Crystal, Symmetry, Case, Theory, Remark, Result
triclinic ZnTlBr3, #1, -, r²SCAN+rVV10, -, avg. Bader vol. (Tl) 33.7 Å³; avg. Bader vol. (Zn) 13.3 Å³; avg. Bader vol. (Br) 35.6 Å³
"amorphous Si–Te–S (30 at.% Si, 50 at.% Te and 20 at.% S)", -, -, r²SCAN+rVV10, a learned potential made the glass; this method failed its lab check; its conductivities tend to be low, Allen–Feldman thermal conductivity κAF at T = 100 K 0.103 W/(m·K); Allen–Feldman thermal conductivity κAF at T = 150 K 0.109 W/(m·K); Allen–Feldman thermal conductivity κAF at T = 200 K 0.113 W/(m·K); Allen–Feldman thermal conductivity κAF at T = 250 K 0.115 W/(m·K); Allen–Feldman thermal conductivity κAF at T = 400 K 0.118 W/(m·K); Allen–Feldman thermal conductivity κAF at T = 500 K 0.119 W/(m·K)
trigonal ordered In0.5Al1.5NP, #156, -, LDA, -, lowest ω_opt(Γ) (< 0 if imaginary) 51.24 cm⁻¹
tetragonal VNbY2O8, #119, -0.5% (110) biaxial strain, HSE06, -, strain perpendicular to the (110) plane 0.625 %
YbAgSi, P-62m, -, r²SCAN, -, net magnetic moment μ 0.15 μB/atom
cubic BeZn3Se4, #215, Ni at the Zn position (NiZn), HSE06, -, acceptor level (0/−) above Ev 1.85 eV; acceptor level (0/−) below Ec 1.13 eV
C1b AgMgAs, -, -, r²SCAN, -, orbital-resolved DOS at EF for Ag 4d (eV⁻¹ per Ag atom) 0.001; orbital-resolved DOS at EF for As 4s (eV⁻¹ per As atom) 0.00; orbital-resolved DOS at EF for As 4p (eV⁻¹ per As atom) 0.004
trigonal Al6ScBN8, #156, -, PBEsol, -, static dielectric constant ε0 13.6
tetragonal Fe7Ge, #139, -, PBEsol+SOC, -, density of electronic states g(E) within roughly 0.2 eV on either side of the Fermi level 0.891 states/eV per atom; highest spin magnetic moment among all atomic sites 2.427 Bohr magnetons; magnitude of the largest atomic orbital magnetic moment 0.062 Bohr magnetons
tetragonal RuCo2Zr3, #123, -, r²SCAN, -, ε2 at 3 eV excluding the intraband (Drude) term 20; ε2 at 5 eV excluding the intraband (Drude) term 13
VMn5Ga4, P4/mmm, -, r²SCAN, -, formation enthalpy -0.20 eV per atom
orthorhombic GaFe2Sc6, #71, -, r²SCAN, -, theoretical E_gap 0.00 eV
SnF3(100) (Fm-3m) on a HoNiSb(100) (F-43m) substrate, -, -, r²SCAN+rVV10, -, ideal work of separation 1.05 J m-2; smallest cross-interface atomic separation 2.22 angstrom; interfacial dipole shift 0.948 eV
rhombohedral ordered Hg0.5Cd0.5O, #166, In at the Cd position (InCd), r²SCAN with HSE06 band edges, -, donor level (+/0) above Ev 1.85 eV; donor level (+/0) below Ec 0.06 eV
orthorhombic TiLa2O5, -, "O self-interstitial (O_i), in the growth regime where the defect forms most readily", r²SCAN with HSE06 band edges, further charges may be stable, formation energy (EF = Eg/2) 0.41 eV
ScAsSe, P4/nmm, -, r²SCAN, -, formation enthalpy -1.39 eV per atom
orthorhombic C10H6As4Te4, #69, -, r²SCAN+D3(BJ)-ATM, -, theoretical E_gap 0.56 eV
hexagonal NiCrAs, #189, -, r²SCAN, -, closest Ni–As contact distance 2.35 angstrom; closest Cr–As contact distance 2.52 angstrom
tetragonal GaIr2LaSi, #107, -, r²SCAN, "metallic, and in good metals electrons carry most of the heat", Pugh ratio (K/G) 1.62; longitudinal speed of sound 4.79 km s⁻¹; transverse wave speed cT 2.78 km s⁻¹; average speed of sound 3.09 km s⁻¹; θD 349 K; glass limit of κ_lat 0.83 W/(m·K)
rhombohedral InYCO, #166, -, HSE06, -, theoretical E_gap 1.33 eV
B19 AuTi, #51, -, WC, doubtful, formation enthalpy -0.43 eV per atom
tetragonal Nb2Zr, #139, -, r²SCAN, -, average volume per atom 19.7 A^3/atom
triclinic Rb4PoO4, #2, -, r²SCAN, -, formation enthalpy -1.38 eV per atom
tetragonal Be2CaN2, #140, -, r²SCAN, -, highest infrared-active longitudinal optical mode frequency 1152 cm⁻¹
Sc4Au2O, I4/mmm, -, r²SCAN, -, 3d orbital population per Sc atom (occupied states) 1.8; occupied Sc 3d band center relative to the Fermi level -2.00 eV; 5d orbital population per Au atom (occupied states) 9.5; occupied Au 5d band center relative to the Fermi level -5.13 eV; 2p orbital population per O atom (occupied states) 5.0; occupied O 2p band center relative to the Fermi level -6.31 eV
orthorhombic AuPd5Ti6, #65, -, r²SCAN, -, D(EF) with spin-orbit interaction 0.79 per eV per atom
hexagonal Y3O5, #193, -, r²SCAN, -, theoretical E_gap 1.17 eV
monoclinic HfCa3Si2O9, #14, -, r²SCAN, -, bulk elastic modulus 114 GPa
Ti2MnNiPd2Al2, P-4m2, -, r²SCAN, "metallic, and in good metals electrons carry most of the heat", Pugh ratio (K/G) 2.30; longitudinal speed of sound 6.29 km s⁻¹; transverse wave speed cT 3.30 km s⁻¹; average speed of sound 3.69 km s⁻¹; θD 460 K; glass limit of κ_lat 1.3 W/(m·K)
orthorhombic Cr2MoGe, #40, -, mBEEF, -, density of electronic states g(E) within roughly 0.2 eV on either side of the Fermi level 0.676 states/eV per atom
orthorhombic Cr2Ca3O7, #36, -, r²SCAN+U, -, Pugh ratio (K/G) 1.98; longitudinal speed of sound 8.18 km s⁻¹; transverse wave speed cT 4.49 km s⁻¹; average speed of sound 5.00 km s⁻¹; θD 665 K; glass limit of κ_lat 1.9 W/(m·K)
rhombohedral ordered CdS0.5Se0.25Te0.25, #160, uniaxial [1-100] strain of +1.5%, vdW-DF-cx, -, average volume per atom 28.3 A^3/atom